DFT results

r2SCAN predicts that B14La4Ni in P4/mnc has a 5d-projected local density of states at the Fermi level per eV per lanthanum atom of 0.24, a 4f-projected local density of states at the Fermi level per eV per lanthanum atom of 0.050, a 3d-projected local density of states at the Fermi level per eV per nickel atom of 0.42 and a 2p-projected local density of states at the Fermi level per eV per boron atom of 0.098.

r2SCAN predicts that AgPdS4 in P2/c has a 4d-projected local density of states at the Fermi level per eV per silver atom of 0.36, a 4d-projected local density of states at the Fermi level per eV per palladium atom of 0.53 and a 3p-projected local density of states at the Fermi level per eV per sulfur atom of 0.68.

r2SCAN predicts that Sc2RuGe2 in P4/mbm has a 3d-projected local density of states at the Fermi level per eV per scandium atom of 0.48, a 4d-projected local density of states at the Fermi level per eV per ruthenium atom of 0.73, a 4s-projected local density of states at the Fermi level per eV per germanium atom of 0.006 and a 4p-projected local density of states at the Fermi level per eV per germanium atom of 0.10.

r2SCAN gives Pd8Ga in I4/mmm a 4d-projected local density of states at the Fermi level per eV per palladium atom of 1.23, a 4s-projected local density of states at the Fermi level per eV per gallium atom of 0.11 and a 4p-projected local density of states at the Fermi level per eV per gallium atom of 0.16.

r2SCAN gives GaHfMg in P63/mmc a 5d-projected local density of states at the Fermi level per eV per hafnium atom of 0.71, a 4s-projected local density of states at the Fermi level per eV per gallium atom of 0.004 and a 4p-projected local density of states at the Fermi level per eV per gallium atom of 0.071.

r2SCAN gives Al2AuCu in Pmm2 a 3d-projected local density of states at the Fermi level per eV per copper atom of 0.092, a 5d-projected local density of states at the Fermi level per eV per gold atom of 0.074 and a 3p-projected local density of states at the Fermi level per eV per aluminum atom of 0.22.

r2SCAN gives Ge2Ni9Pt in P4/mmm a 3d-projected local density of states at the Fermi level per eV per nickel atom of 1.25, a 5d-projected local density of states at the Fermi level per eV per platinum atom of 1.32, a 4s-projected local density of states at the Fermi level per eV per germanium atom of 0.051 and a 4p-projected local density of states at the Fermi level per eV per germanium atom of 0.18.

r2SCAN predicts that Ga2LaScZn2 in P-3m1 has a 5d-projected local density of states at the Fermi level per eV per lanthanum atom of 1.22, a 4f-projected local density of states at the Fermi level per eV per lanthanum atom of 0.060, a 3d-projected local density of states at the Fermi level per eV per scandium atom of 0.95, a 3d-projected local density of states at the Fermi level per eV per zinc atom of 0.021, a 4s-projected local density of states at the Fermi level per eV per gallium atom of 0.009 and a 4p-projected local density of states at the Fermi level per eV per gallium atom of 0.34.

r2SCAN predicts that Ga4MgPt in Cmcm has a 5d-projected local density of states at the Fermi level per eV per platinum atom of 0.14, a 4s-projected local density of states at the Fermi level per eV per gallium atom of 0.059 and a 4p-projected local density of states at the Fermi level per eV per gallium atom of 0.25.

r2SCAN gives AgAl3La4 in P4/mmm a 5d-projected local density of states at the Fermi level per eV per lanthanum atom of 0.66, a 4f-projected local density of states at the Fermi level per eV per lanthanum atom of 0.074, a 4d-projected local density of states at the Fermi level per eV per silver atom of 0.051 and a 3p-projected local density of states at the Fermi level per eV per aluminum atom of 0.33.

r2SCAN gives Ag3Au2Zr2 in Cmmm a 4d-projected local density of states at the Fermi level per eV per zirconium atom of 1.34, a 4d-projected local density of states at the Fermi level per eV per silver atom of 0.070 and a 5d-projected local density of states at the Fermi level per eV per gold atom of 0.089.

r2SCAN gives As2BaCoNi in I-4m2 a 5d-projected local density of states at the Fermi level per eV per barium atom of 0.43, a 3d-projected local density of states at the Fermi level per eV per cobalt atom of 0.99, a 3d-projected local density of states at the Fermi level per eV per nickel atom of 0.68, a 4s-projected local density of states at the Fermi level per eV per arsenic atom of 0.027 and a 4p-projected local density of states at the Fermi level per eV per arsenic atom of 0.42.

r2SCAN predicts that AlCo3Ni12 in P4/mmm has a 3d-projected local density of states at the Fermi level per eV per cobalt atom of 1.09, a 3d-projected local density of states at the Fermi level per eV per nickel atom of 0.76 and a 3p-projected local density of states at the Fermi level per eV per aluminum atom of 0.18.

r2SCAN gives Ti2RuPt5 in Pbam a 3d-projected local density of states at the Fermi level per eV per titanium atom of 0.25, a 4d-projected local density of states at the Fermi level per eV per ruthenium atom of 1.03 and a 5d-projected local density of states at the Fermi level per eV per platinum atom of 0.54.

r2SCAN gives NbPt3Rh in Cmcm a 4d-projected local density of states at the Fermi level per eV per niobium atom of 0.42, a 4d-projected local density of states at the Fermi level per eV per rhodium atom of 1.30 and a 5d-projected local density of states at the Fermi level per eV per platinum atom of 0.69.

r2SCAN predicts that Se4V3 in C2/m has a 3d-projected local density of states at the Fermi level per eV per vanadium atom of 0.19 and a 4p-projected local density of states at the Fermi level per eV per selenium atom of 0.040.

r2SCAN gives AgMnPtO6 in C2/c a 4d-projected local density of states at the Fermi level per eV per silver atom of 0.49, a 3d-projected local density of states at the Fermi level per eV per manganese atom of 0.30, a 5d-projected local density of states at the Fermi level per eV per platinum atom of 0.92 and a 2p-projected local density of states at the Fermi level per eV per oxygen atom of 0.49.

r2SCAN gives PuSeS in P21/c a 6d-projected local density of states at the Fermi level per eV per plutonium atom of 0.097, a 5f-projected local density of states at the Fermi level per eV per plutonium atom of 1.57, a 4p-projected local density of states at the Fermi level per eV per selenium atom of 0.18 and a 3p-projected local density of states at the Fermi level per eV per sulfur atom of 0.029.

r2SCAN predicts that Ca3Cr3N5 in P-1 has a 3d-projected local density of states at the Fermi level per eV per calcium atom of 0.12, a 3d-projected local density of states at the Fermi level per eV per chromium atom of 0.51 and a 2p-projected local density of states at the Fermi level per eV per nitrogen atom of 0.085.

r2SCAN gives ordered Sr0.2Ca0.8Zn in P4/mmm a 4d-projected local density of states at the Fermi level per eV per strontium atom of 0.79, a 3d-projected local density of states at the Fermi level per eV per calcium atom of 0.61 and a 3d-projected local density of states at the Fermi level per eV per zinc atom of 0.005.

r2SCAN gives CuMnSe2 in P-4m2 a 3d-projected local density of states at the Fermi level per eV per copper atom of 0.44, a 3d-projected local density of states at the Fermi level per eV per manganese atom of 0.20 and a 4p-projected local density of states at the Fermi level per eV per selenium atom of 0.49.

r2SCAN gives CoMoNi6 in Amm2 a 4d-projected local density of states at the Fermi level per eV per molybdenum atom of 0.65, a 3d-projected local density of states at the Fermi level per eV per cobalt atom of 0.85 and a 3d-projected local density of states at the Fermi level per eV per nickel atom of 0.79.

r2SCAN+rVV10 predicts that Ag5Br8Na in I-4 has a 4d-projected local density of states at the Fermi level per eV per silver atom of 0.65 and a 4p-projected local density of states at the Fermi level per eV per bromine atom of 0.80.

r2SCAN gives NiPt2Au in P4/mmm a 3d-projected local density of states at the Fermi level per eV per nickel atom of 0.87, a 5d-projected local density of states at the Fermi level per eV per platinum atom of 0.50 and a 5d-projected local density of states at the Fermi level per eV per gold atom of 0.16.